[DFT-r2SCAN] tetragonal V-Mo-Au compound V5Mo4Au [P4/mmm]: Au magnetic moment = 0.09 μ_B
[DFT-r2SCAN] tetragonal Fe-Pt-Zn compound FePt2Zn [I4/mmm]: Fe magnetic moment = 3.44 μ_B, Pt magnetic moment = 0.31 μ_B